Computed values

| Compound | Symmetry | Theory | Result |
|---|---|---|---|
| orthorhombic YCrN$_2$ | Pnma, #62 | PBEsol+DMFT at 600 K | magnetic-ion contribution to the states at the poorer edge of the DMFT gap (0 if there is no gap or a wide band sets it) 0.00 % |
| Sr4Ca4Mn7FeO24 | Cm | r²SCAN+U | DOS at E$_F$ 0.046 per eV per atom |